First-principles data

Sc2Mg6Zr (space group P6/mmm) by r2SCAN -> hull distance 62 meV atom⁻¹, crystal binding energy relative to isolated atoms 2.65 eV/atom, electronic density of states at the Fermi level N(EF) 0.90 per eV per atom, bare Sommerfeld coefficient 19.17 mJ/(mol K²), density 2.63 g/cm3
La5Cu2Sb (space group I4/mcm) by r2SCAN -> hull distance 44 meV atom⁻¹, crystal binding energy relative to isolated atoms 4.19 eV/atom, electronic density of states at the Fermi level N(EF) 0.96 per eV per atom, bare Sommerfeld coefficient 18.08 mJ/(mol K²), density 6.66 g/cm3, spin-orbit-corrected formation energy per atom -0.447 eV/atom
CaAg2F8 (space group P4/mcc) by r2SCAN -> Cv (T = 50 K) 59 J/(mol K), Cv (T = 100 K) 124 J/(mol K), Cv (T = 200 K) 198 J/(mol K), Cv (T = 298 K) 231 J/(mol K), Cv (T = 600 K) 262 J/(mol K), Cv (T = 1000 K) 270 J/(mol K)
Pd8AgSi2 (space group Immm) by r2SCAN -> hull distance 78 meV atom⁻¹, crystal binding energy relative to isolated atoms 4.47 eV/atom, electronic density of states at the Fermi level N(EF) 0.36 per eV per atom, bare Sommerfeld coefficient 9.2 mJ/(mol K²), density 10.34 g/cm3
corundum-type Mg4Ta2O9, element: Mg by r2SCAN, harmonic -> band-edge frequency ratio f_upper/f_lower of the first phononic bandgap calculated with r2SCAN (1 if no gap exists) 1.22, zero-point energy (ZPE) calculated with r2SCAN 72.7 meV atom⁻¹, phonon entropy at 298 K calculated with r2SCAN 246 J/(mol K), centroid of the Mg-projected phonon DOS calculated with r2SCAN 322 1/cm, average force constant of the Mg atoms from the r2SCAN meta-GGA 163 N/m, 1D u_rms(Mg) at 0 K (r2SCAN) 0.0495 Å
zinc-blende MgTe by r2SCAN+rVV10 -> Cv (T = 50 K) 18.6 J/(mol K), Cv (T = 100 K) 32.0 J/(mol K), Cv (T = 200 K) 43.6 J/(mol K), Cv (T = 298 K) 46.8 J/(mol K), Cv (T = 600 K) 49.0 J/(mol K), Cv (T = 1000 K) 49.6 J/(mol K)
CuSn:Pd (3 Pd_Cu per 10 Cu sites) by r2SCAN -> excess volume relative to the pure elements -4.79 %, formation enthalpy ΔHf -0.212 eV/atom, energy above the convex hull of competing phases -0.0032 eV/atom
Ta3NbAs4 (space group C2) by r2SCAN -> linear CTE α_avg (300 K) 6.117 ppm/K, Grüneisen coefficient at a temperature of 300 K 1.522, Cp (300 K) 186.56 J/(mol K), S(298.15 K) 237.84 J/(mol K)
HfV3C2N2 (space group P3m1), in the HfTa3C2N2 lattice by PBEsol+DMFT -> γ 35.928 mJ/(mol K²)
Ca2Ni4Ge3P (space group P-4m2) by r2SCAN -> hull distance 67 meV atom⁻¹, crystal binding energy relative to isolated atoms 4.37 eV/atom, electronic density of states at the Fermi level N(EF) 0.51 per eV per atom, bare Sommerfeld coefficient 12.0 mJ/(mol K²), density 5.94 g/cm3
Zr5Al2SiN (space group C2/m) by a learned potential, harmonic, at constant volume, without any electrons' part, on a structure that the potential relaxed and DFT didn't -> harmonic heat capacity at 298 K by a learned potential 198.9 J/(mol K)
ScHfIrAu (space group P4mm) by r2SCAN -> hull distance 117 meV atom⁻¹, crystal binding energy relative to isolated atoms 6.07 eV/atom, electronic density of states at the Fermi level N(EF) 0.73 per eV per atom, bare Sommerfeld coefficient 6.92 mJ/(mol K²), density 13.95 g/cm3, spin-orbit-corrected formation energy per atom -0.851 eV/atom
doubly substituted FeAl6 (Fe → Zn at 1 of 4 Fe sites, Al → Sb at 2 of 24 Al sites) by r2SCAN (remark: it fails the test of stability) -> excess volume relative to the pure elements -3.14 %, formation enthalpy ΔHf 0.0184 eV/atom, energy above the convex hull of competing phases 0.1538 eV/atom
TaTi2WMo2 (space group P4/mmm) by PBEsol+DMFT -> γ 23.484 mJ/(mol K²)
layered perovskite Ca2Nb2O7 (space group P21) by r2SCAN -> Cv (T = 50 K) 28 J/(mol K), Cv (T = 100 K) 87 J/(mol K), Cv (T = 200 K) 170 J/(mol K), Cv (T = 298 K) 212 J/(mol K), Cv (T = 600 K) 254 J/(mol K), Cv (T = 1000 K) 266 J/(mol K) [measured: Ca2Nb2O7 (phase not stated): heat capacity = 218.1 J/(mol K) (298.15 K)]
Zr8O3N2 (space group C2/m) by r2SCAN -> hull distance 56 meV atom⁻¹, crystal binding energy relative to isolated atoms 6.83 eV/atom, electronic density of states at the Fermi level N(EF) 0.30 per eV per atom, bare Sommerfeld coefficient 9.2 mJ/(mol K²), density 6.93 g/cm3